Ta2W3Al6 (Amm2) by DFT-r2SCAN -> average distance d_avg from W to the 13 nearest atoms 2.865 Å